First-principles data

Calculations on rhombohedral KLi6BiO6 in R-3m with r²SCAN shifted to the HSE06 gap yield a refractive index at long wavelengths of 1.83, an electronic permittivity of 3.35, a refractive index at 589 nm of 1.88, a birefringence at long wavelengths of 0.033, a birefringence at 589 nm of 0.029 and a Abbe number of 21.
With r²SCAN, we obtain for Ti2InN in P63/mmc a reflectance (450 nm) of 50 %, a reflectance (550 nm) of 56 %, a reflectance (633 nm) of 53 % and a reflectance (650 nm) of 54 %.
Calculations on cubic Ba2ScRuO6 in Fm-3m with r²SCAN and HSE06 yield a highest polar longitudinal frequency of 717 cm-1.
With GGA-PBEsol, we obtain for hexagonal NaCd2(10-12) in P6/mmm a surface energy of 0.45 J/m2.
Calculations on triclinic Li2SrPaBr8 in P-1 with r²SCAN+rVV10 yield a volume of 32.3 Å³/atom.
Calculations on perovskite RbMnF3 in Pm-3m with r²SCAN+U yield a mean Bader basin volume (Rb) of 23.2 Å³, a mean Bader basin volume (Mn) of 9.7 Å³ and a mean Bader basin volume (F) of 14.5 Å³.
Calculations on monoclinic Ba8ZnGa2 in C2/m with r²SCAN yield a net moment of 0.09 μB/atom.
Calculations on monoclinic C7H14BiNO2S2 in P21 with r²SCAN+rVV10 yield an elastic constant (C44) of 7.1 GPa, an elastic constant (C55) of 8.6 GPa, an elastic constant (C66) of 5.3 GPa, an elastic constant (C15) of 1.2 GPa, an elastic constant (C25) of -1.4 GPa and an elastic constant (C35) of 6.3 GPa.
Calculations on orthorhombic MgSnO in Pmmm with r²SCAN+rVV10 yield a volume of 15.1 Å³/atom.
With GGA-PBEsol, we obtain for tetragonal Ti4CN3 in I4/mmm (remark: without LO-TO splitting) a top optical phonon of 653 cm-1.
Calculations on AuAsO4 in C2/c (at 600 K) with r²SCAN yield a frequency below which heat is carried (50%) of 44 cm-1 and a frequency below which heat is carried (90%) of 185 cm-1.
Calculations on Pnma LaGaO3(100) on Pnma SrTa2O6(100) with r²SCAN+rVV10 with HSE06 band edges yield a valence offset (film less substrate) of 0.40 eV and a conduction offset (film less substrate) of 1.10 eV.
Calculations on the (110) surface of FeCoPt4Ni4 in P4mm (5.6 Å film) with HISS (remark: doubtful: the cells may be in different spin or electronic states, so their differences needn't come from the stated change) yield a work function of 4.78 eV.
Calculations on tetragonal MnPd7Te2 in I4/mmm with r²SCAN yield a log moment slope with log volume of 0.11 and a hydrostatic bulk modulus of 131 GPa.
Calculations on monoclinic C8H18S2Te in C2/c with r²SCAN+rVV10 yield an energy above hull of 34 meV/atom, a cohesive energy of 4.04 eV/atom, a density of 1.75 g/cm³ and a formation energy with spin-orbit coupling of -0.165 eV/atom.
With r²SCAN+rVV10, we obtain for rhombohedral NaAc2PaSe6 in R3 an energy above hull of 85 meV/atom, a cohesive energy of 5.08 eV/atom, a density of 6.23 g/cm³ and a formation energy with spin-orbit coupling of -1.901 eV/atom.
Calculations on hexagonal Nd3AgSiS7 in P63 (at 600 kelvin) with r²SCAN yield a lattice thermal conductivity of 1.2 W/(m K), an isotopically pure lattice thermal conductivity of 1.3 W/(m K), a lattice thermal conductivity in 100 nm grains of 1.1 W/(m K), a lattice thermal diffusivity of 0.69 mm²/s, an isochoric heat capacity of 1.82 MJ/(m³ K) and a heat capacity weighted anharmonic linewidth percent of frequency of 4.0.
Calculations on rhombohedral Pd6Zn in R-3m with r²SCAN yield an interband ε2 (3 eV) of 10 and an interband ε2 (5 eV) of 5.2.
With PET-MAD-S 1.6 (machine-learned potential), we obtain for rhombohedral Cs3TlF4 in R3m a volume of 26.3 Å³/atom.
With r²SCAN, we obtain for tetragonal Ti2FePtSb2 in I-42d (remark: signs depend on the cell's orientation) a piezoelectric stress coefficient (e14) of 1.36 C/m² and a piezoelectric stress coefficient (e36) of 1.92 C/m².
Calculations on chalcopyrite CdGeP2 in I-42d with BEEF-vdW yield an energy of formation of -0.10 eV/atom. Experimentally, it has a formation enthalpy of -97.2 kJ/mol.
Calculations on orthorhombic NaCa2MoF8 in Cmmm with HSE yield a sizes of the largest moments within atomic spheres (Mo) of 1.76 μB.
With HSE06 + SOC, we obtain for conduction electrons in kesterite Cu2ZnGeTe4 a highest power factor over relaxation time (300 K) of 4.2 ×10¹⁰ W/(m K² s), a highest power factor over relaxation time (600 K) of 14 ×10¹⁰ W/(m K² s) and a highest power factor over relaxation time (900 K) of 25 ×10¹⁰ W/(m K² s).
With r²SCAN, we obtain for monoclinic Y2PdAg in P21/m a states at the Fermi level per eV per atom of its element (Y 4d) of 0.75, a states at the Fermi level per eV per atom of its element (Pd 4d) of 0.088 and a states at the Fermi level per eV per atom of its element (Ag 4d) of 0.030.